First-principles data

Crystal & Space group & Theory & Remark & Result \\
\hline
Ti6In2N & Fm-3m & rev-vdW-DF2 & - & cell volume (36 atoms) 579.4 Å³ \\
La3Y2C & P63/mmc & GGA-PBEsol & - & volume of the conventional unit cell 336.8 Å³; number of formula units Z 2; volume per atom 28.07 Å³ \\
NbOS & Cmmm & GGA-PBE & - & unit cell volume 187.7 Å³; number of atoms in the cell 12; volume per atom 15.64 Å³ \\
PS2 & C2 & r²SCAN+D3(BJ) & - & conventional cell volume 549.4 Å³; number of formula units Z 8 \\
Y4Nb2In3C3 & C2/c & r²SCAN & - & volume of the unit cell 951.8 Å³; number of atoms in the cell 48; volume per atom 19.83 Å³ \\
InGaS3 & R3c & GGA-PBEsol & - & unit cell volume (hexagonal axes, Z = 6) 594.6 Å³ \\
Sc3Hf2N4 & C2/m & r²SCAN & - & cell volume 230.6 Å³; number of atoms in the cell 18; volume per atom 12.81 Å³ \\
Li4Ag4Se3S & Cm & vdW-DF-C09 & - & unit cell volume 465.3 Å³; number of formula units Z 2 \\
La6Mn2InGaS14 & P3 & r²SCAN+rVV10 & not the ground state & unit cell volume 555.9 Å³; number of formula units Z 1; volume per atom 23.16 Å³ \\
Ta2TiNbV2C4 & Pm & GGA-PBE & - & volume of the unit cell 118.7 Å³; number of formula units Z 1 \\
Lu2YAlO6 & R-3 & r²SCAN & - & unit cell volume (hexagonal axes, 30 atoms) 369.3 Å³ \\
MgHfPd2 & Fm-3m & BEEF-vdW & - & cell volume V 281.0 Å³; number of atoms in the cell 16 \\
Lu2ZrS4 & Cmmm & r²SCAN & - & unit cell volume 300.0 Å³; number of formula units Z 2 \\
B4AlNP4 & R3m & r²SCAN & - & cell volume (hexagonal axes) 347.3 Å³; number of atoms in the cell 30 \\
Cu2HgGeSe2Te2 & C2 & r²SCAN & - & unit cell volume 414.0 Å³; number of atoms in the cell 16; volume per atom 25.88 Å³ \\
TlHgCl3 & Pnma & r²SCAN+D3 & D3 may have made this false & conventional cell volume (Z = 4) 552.6 Å³ \\
Y4Cu2AuSb8 & P-4m2 & r²SCAN+rVV10 & - & unit cell volume (Z = 1) 363.3 Å³ \\
Ta4CoSi & I422 & GGA-PBEsol & - & unit-cell volume 185.6 Å³; number of formula units Z 2 \\
Cu2ZnNiO4 & P4_122 & r²SCAN+U & - & unit cell volume (Z = 4) 311.4 Å³ \\
Ge3Si & R3m & DFT-LDA & - & cell volume V (hexagonal axes) 259.2 Å³; number of formula units Z 3 \\
MoAlF6 & Fm-3m & GGA-PBEsol & - & unit cell volume 456.4 Å³; number of atoms in the cell 32 \\
Y2TiCoSi2 & P-4m2 & r²SCAN & - & cell volume (6 atoms) 114.0 Å³ \\
Cd2HgSSe2 & P-3m1 & AM05 & - & volume of the conventional unit cell 131.0 Å³; number of atoms in the cell 6; volume per atom 21.83 Å³ \\
W4MnSi2 & C2/c & r²SCAN & - & cell volume 785.7 Å³; number of formula units Z 8 \\